Simulation summary

With r2SCAN with spin–orbit coupling, we obtain for p-type conduction in A-type Dy2O3 a Seebeck coefficient S at T = 600 K and doping concentration 1e+18 cm⁻³ of 697 μV K⁻¹, a Seebeck coefficient S at T = 600 K and doping concentration 1e+19 cm⁻³ of 500 μV K⁻¹, a Seebeck coefficient S at T = 600 K and doping concentration 1e+20 cm⁻³ of 314 μV K⁻¹ and a Seebeck coefficient S at T = 600 K and doping concentration 1e+21 cm⁻³ of 175 μV K⁻¹.
Calculations on holes in LiNbF6 (R-3) with r2SCAN with spin–orbit coupling (remark: The holes are so heavy that they may hop rather than move in bands, which the calculation assumes) yield a Seebeck coefficient S at T = 600 K and doping concentration 1e+18 cm⁻³ of 922 μV K⁻¹, a Seebeck coefficient S at T = 600 K and doping concentration 1e+19 cm⁻³ of 724 μV K⁻¹, a Seebeck coefficient S at T = 600 K and doping concentration 1e+20 cm⁻³ of 525 μV K⁻¹ and a Seebeck coefficient S at T = 600 K and doping concentration 1e+21 cm⁻³ of 326 μV K⁻¹.